DFT results

Calculations on Rb2HgO2(101) on a Cu3AsS4(010) substrate with r2SCAN+rVV10 yield a work of separation of 0.302 J/m², a shortest distance across of 3.22 Å and an interface dipole of -1.67 eV. Calculations on Mo5Si3(100) on a NiSi(001) substrate with r2SCAN+rVV10 yield a work of separation of 4.11 J/m², a shortest distance across of 2.42 Å and a contact potential of -0.17 eV. Calculations on Fe(110) on top of Ta2O5(110) with r2SCAN+rVV10 (remark: this method failed a lab check: a work of adhesion's change between two substrates) yield a work of separation of 1.56 J/m², a work of adhesion (at most twice the metal's surface energy) of 1.56 J/m² and a contact angle of 117 degrees. Calculations on NbGa3(101) on a CdSnAs2(110) substrate with r2SCAN+rVV10 (remark: this method failed a lab check: work of separation) yield a work of separation of 1.72 J/m². Calculations on HfS2(0001) on a SrTa2O6(101) substrate with r2SCAN+rVV10 yield a work of separation of 0.61 J/m², a shortest distance across of 1.94 Å and an interface dipole of 1.49 eV. With r2SCAN+rVV10, we obtain for Bi2Sn2O7(110) on a Gd2Ti2O7(110) substrate a work of separation of 2.45 J/m² and a shortest distance across of 1.96 Å. With r2SCAN+rVV10, we obtain for NaTlO2(10-14) on a rhombohedral BaTiO3(11-20) substrate, lattice match 2 a work of separation of 0.851 J/m², a shortest distance across of 1.89 Å and an interface dipole of -1.45 eV. Calculations on Pm-3m LaMg(111) on P63/mmc Ti3Al(0001) with r2SCAN+rVV10 yield a work of separation of 2.47 J/m², a shortest distance across of 2.52 Å and a contact potential of -1.78 eV. With r2SCAN+rVV10, we obtain for Fe(110) on top of LiTaO3(10−10) (remark: this method failed a lab check: a work of adhesion's change between two substrates) a work of separation of 1.59 J/m², a work of adhesion (at most twice the metal's surface energy) of 1.59 J/m² and a contact angle of 116 degrees. With r2SCAN+rVV10, we obtain for Bi2Te2S(0001) on a GeSe(001) substrate a work of separation of 0.24 J/m² and a shortest distance across of 3.24 Å. With r2SCAN+rVV10, we obtain for MoSi2(001) on a CoSi2(111) substrate a work of separation of 3.21 J/m², a shortest distance across of 2.30 Å and a contact potential of -0.61 eV. Calculations on Al(100) on a PdSe(001) substrate with r2SCAN+rVV10 (remark: this method failed a lab check: work of separation) yield a work of separation of 2.12 J/m². With r2SCAN+rVV10, we obtain for Cr(110) on ZrO2(111) (baddeleyite structure) (remark: this method failed a lab check: a work of adhesion's change between two substrates) a work of separation of 1.86 J/m², a work of adhesion (at most twice the metal's surface energy) of 1.86 J/m² and a contact angle of 114 degrees. Calculations on Ac2O3(0001) on a ZnSe(111)B substrate, lattice match 2 with r2SCAN+rVV10 yield a work of separation of 0.854 J/m², a shortest distance across of 1.87 Å and an interface dipole of -0.455 eV. Calculations on Ti(0001) on top of Pd2Si(11−21) with r2SCAN+rVV10 (remark: this method failed its lab check) yield a work of separation of 4.29 J/m², a work of adhesion (at most twice the metal's surface energy) of 4.29 J/m² and a contact angle of 39 degrees. With r2SCAN+rVV10, we obtain for Fm-3m HgF2(111) on R-3c Al2O3(0001) a work of separation of 1.62 J/m², a shortest distance across of 1.73 Å and an interface dipole of 0.517 eV. With r2SCAN+rVV10, we obtain for Ni(001) on BaWO4(001) (scheelite structure) (remark: this method failed a lab check: a work of adhesion's change between two substrates) a work of separation of 0.99 J/m², a work of adhesion (at most twice the metal's surface energy) of 0.99 J/m² and a contact angle of 131 degrees. Calculations on La(001) on top of Sn-terminated SrSnO3(010) with r2SCAN+rVV10 (remark: the interface didn't stay intact; this method failed its lab check) yield a work of separation of 4.73 J/m², a work of adhesion (at most twice the metal's surface energy) of 1.68 J/m² and a contact angle of 0 degrees. With r2SCAN+rVV10, we obtain for LaCuOS(001) on a GaSb(100) substrate a work of separation of 1.14 J/m², a shortest distance across of 2.28 Å and an interface dipole of 0.78 eV. Calculations on F-43m ZnSe(100) on Fm-3m BaO(100) with r2SCAN+rVV10 yield a work of separation of 1.11 J/m², a shortest distance across of 1.94 Å and an interface dipole of 2.61 eV. Calculations on WC(10-11) on a rhombohedral MoS2(0001) substrate with r2SCAN+rVV10 (remark: this method failed a lab check: work of separation) yield a work of separation of 1.57 J/m². Calculations on TbHg(111) on a GaGeTe(0001) substrate with r2SCAN+rVV10 (remark: this method failed a lab check: work of separation) yield a work of separation of 1.15 J/m². Calculations on BaGeO3(001) on a tetragonal GeO2(100) substrate with r2SCAN+rVV10 yield a work of separation of 0.96 J/m², a shortest distance across of 1.94 Å and an interface dipole of -3.75 eV. Calculations on F-43m GaSb(100) on P4/nmm BiOF(001) with r2SCAN+rVV10 yield a work of separation of 0.44 J/m², a shortest distance across of 2.06 Å and an interface dipole of 0.94 eV.